{"formula": "Cr2 Ga4 Sc1", "sg": "#139", "xc": "r2SCAN + spin-orbit coupling", "magnetic anisotropy constant K [MJ/m³]": -0.71, "anisotropy energy E_ani [meV per magnetic atom]": -0.24}